Calculated properties

Compound	Symmetry	Case	Theory	Remark	Result	experiment
Ba3AgZn3	C2/m, no. 12	-	r2SCAN	-	ħω_p 2.38 eV; rms Fermi velocity ⟨v_F²⟩^(1/2) 2.85 ×10⁵ m/s; λ × ρ0 26.4 ×10⁻¹⁶ Ω m²; minimum plasma energy ħω_p 1.69 eV; ħω_p (max) 2.77 eV; ρλ along the most favorable axis 20.7 ×10⁻¹⁶ Ω m²	-
GdPt2Si	Pnma, no. 62	-	r2SCAN	-	average Bader charge of Gd 1.69 e; average Bader charge of Pt -1.16 e; average Bader charge of Si 0.63 e	-
I4/mmm Ca4As2O(001) with a P-6m2 NbN(10-10) overlayer	-	-	r²SCAN+rVV10	-	minimum interfacial distance 2.62 Å; interface dipole (ID) 2.06 eV	-
zinc-blende GaAs	F-43m	As on Ga's site next to As on Ga's site	HSE06	shallow levels aren't counted	max. stable charge state 3 e	-
Nb3Mo3SnGe	R3	-	r²SCAN+SOC	-	density of states within about 0.4 eV of the Fermi energy 0.431 states/eV per atom	-
YF3	P-3c1, no. 165	-	r2SCAN	-	splitting of the top two valence bands 0.12 eV	-
Mg2RhGe2	C2/m	-	r2SCAN	-	second-order elastic constant C44 23.8 GPa; second-order elastic constant C55 56.4 GPa; second-order elastic constant C66 30.3 GPa; second-order elastic constant C15 5.5 GPa; second-order elastic constant C25 13.5 GPa; second-order elastic constant C35 3.5 GPa	-
Ra3VO5	I4/mcm	-	r²SCAN+U	-	formation enthalpy -2.81 eV/atom	-
Cu7Si2	P-3m1, no. 164	-	r2SCAN	-	reflectivity (450 nm) 51 %; reflectivity (550 nm) 41 %; reflectivity (633 nm) 44 %; reflectivity (650 nm) 51 %	-
K2AgRhH6	P-3m1, no. 164	same cell size and shape as Rb2AgRhH6	HISS	-	lowest zone-center optical phonon frequency (negative if imaginary) -30.88 cm^-1	-
A15 Nb3Al	-	-	PBEsol+SOC	-	density of states within about 0.4 eV of the Fermi energy 1.305 states/eV per atom	-
ReTe2Cl12	P-1, no. 2	-	r²SCAN+rVV10	-	hull distance 0.0 meV per atom; energy of cohesion 2.77 eV/atom; crystallographic density Dx 3.56 g/cm³; formation enthalpy with spin-orbit coupling -0.839 eV/atom	-
Ca2Rh3CuSn4	P-4m2, no. 115	-	r2SCAN	-	principal component of the electric field gradient at the calcium site 0.99 ×10²¹ V/m²; asymmetry parameter of the electric field gradient at Ca 0.48; Ca NQCC (absolute value) 0.978 MHz; frequency of the uppermost Ca NQR line 0.205 MHz; principal component of the electric field gradient at the copper site 2.45 ×10²¹ V/m²; asymmetry parameter of the electric field gradient at Cu 0.00	-
NaCuSe2	Pnnm, no. 58	-	r2SCAN	-	volume per atom 22.6 Å3/atom	-
Ag5Te2Se2	C2/m	-	r²SCAN+rVV10	-	electron occupation of the 4p subshell per selenium atom 4.8; normalized first moment of the occupied Se 4p projected density of states about EF -2.85 eV	-
Na2CdGeSe4	C2, no. 5	-	HSE06	-	computed smallest valence-to-conduction band separation at the same k-point 2.45 eV; bandgap calculated with spin–orbit coupling (SOC) 2.41 eV	-
KGd(CO3)2	C2/c, no. 15	-	HSE06	-	computed Eg 5.70 eV	-
Bi2OS2	P4/nmm, no. 129	biaxially strained by -3% in the (110) plane	rVV10	-	lowest zone-center optical phonon frequency (negative if imaginary) 23.76 cm^-1	-
Tl2TeO3	P21/c	-	r²SCAN+rVV10	-	slope of Eg versus pressure -99.3 meV/GPa; computed change in band gap per unit volumetric strain 2.49 eV; computed slope of the minimum direct gap vs. ln(V/V0) 2.83 eV; B 25.1 GPa	-
Cr2SiO4	Fddd, no. 70	-	LDA	it relaxed far from the starting structure; in its own antiferromagnetic order	magnetic moment per atom 0.00 μB/atom	-
AgAlS2	P3m1, no. 156	wavelength: 193, thickness: 2000, diameter: 50, bias: 3, gap: HSE06, bands: hse06	AMSET (on HSE06's bands)	-	electron mobility in the photodiode 53.0 cm² V⁻¹ s⁻¹; hole mobility in the photodiode 8.8 cm² V⁻¹ s⁻¹	-
RbLiAg2Br4	I222, no. 23	-	r²SCAN+rVV10	-	me* 0.43 mₑ	-
Li2CrPoO6	R3, no. 146	-	r²SCAN shifted to the HSE06 gap	-	computed absorption threshold measured from the band-gap energy 0.14 eV; photon energy at which the direct absorption coefficient reaches 10 μm⁻¹ 2.59 eV; coefficient of direct absorption for 589 nm light 0.00 per μm; theoretical maximum power conversion efficiency of a 0.5 μm thick solar cell from direct absorption 10.3 %	-
RhSeI	P2_1/m, no. 11	-	r²SCAN+rVV10	-	energy of exfoliation 16.4 meV Å⁻²; E_exfoliation 68 meV per atom; E_exf (lower-energy stacking) 17.7 meV Å⁻²	-
P6_3/mmc Li3P(0001) with a P6/mmm ZrB2(0001) overlayer	-	-	r²SCAN+rVV10	this method failed a lab check: work of separation	ideal work of separation (W_sep) 1.87 J/m2	-
AcH2F6	C2/m, no. 12	-	r2SCAN	-	me* (DOS) 9.9 mₑ; 300 K effective density of conduction-band states NC 7.8e+20 per cm³; hole effective mass 3.0 mₑ; DOS effective mass m*_DOS (holes) 2.5 mₑ; VB effective density of states at 300 K 1e+20 per cm³; ΔE to next VB (same spin) 0.19 eV	-
AcThPt2	R-3m, no. 166	-	r2SCAN	-	imaginary dielectric function ε2 (interband only) at 0.5 eV 3.6; imaginary dielectric function ε2 (interband only) at 0.75 eV 9.0; imaginary dielectric function ε2 (interband only) at 1 eV 17; imaginary dielectric function ε2 (interband only) at 1.25 eV 29; imaginary dielectric function ε2 (interband only) at 1.5 eV 36; imaginary dielectric function ε2 (interband only) at 2 eV 40	-
SrTl2Po2	R-3m, no. 166	-	r²SCAN+rVV10	-	principal component of the electric field gradient at the strontium site 0.29 ×10²¹ V/m²; asymmetry parameter of the electric field gradient at Sr 0.00; Sr NQCC (absolute value) 2.11 MHz; frequency of the uppermost Sr NQR line 0.351 MHz; principal component of the electric field gradient at the thallium site 0.32 ×10²¹ V/m²; asymmetry parameter of the electric field gradient at Tl 0.00	-
NdPO4	P6222	-	r2SCAN	-	lattice vibrational free energy at 50 K 86 meV per atom; lattice vibrational free energy at 100 K 85 meV per atom; lattice vibrational free energy at 200 K 76 meV per atom; lattice vibrational free energy at 298 K 60 meV per atom; lattice vibrational free energy at 600 K -20 meV per atom; lattice vibrational free energy at 1000 K -178 meV per atom	-
Mg on diamond(110)	-	-	r²SCAN with HSE06 band edges	this method failed its lab check	n-type SBH 3.94 eV; p-type SBH 1.36 eV	Mg on C (diamond): Schottky barrier for holes = 0.94 eV ((001) face, hydrogen-terminated surface, I-V)
Mg6ZrO8	Fm-3m, no. 225	F dopant on an O site (F_O), at (0.24, 0, 0) on a 24e lattice site	r²SCAN with HSE06 band edges	further charges may be stable; The perfect crystal gains by a distortion that a defect or a carrier set off in another calculation, so it is probably unstable at 0 K, and these numbers are for the undistorted form	0–0 transition energy for hole capture starting from charge state 0 4.79 eV; Franck–Condon shift for hole capture at charge 0 1.41 eV; average phonon energy for hole capture in charge state 0 67 meV; Huang–Rhys factor S (lower bound, hole capture, q = 0) 20.9; classical NMP hole-capture barrier (initial charge state 0) 2.03 eV; photoluminescence peak energy for radiative recombination of a valence-band hole with the defect in charge state 0 3.38 eV	-
NaIO3	Pnma, no. 62	-	r2SCAN	-	r.m.s. amplitude of vibration of sodium parallel to the a axis at 298 K 0.127 Å; rms displacement of Na along the b axis at 298 K 0.127 Å; root-mean-square displacement of sodium along the c axis at 298 K 0.117 Å; r.m.s. amplitude of vibration of iodine parallel to the a axis at 298 K 0.094 Å; rms displacement of I along the b axis at 298 K 0.123 Å; root-mean-square displacement of iodine along the c axis at 298 K 0.094 Å	-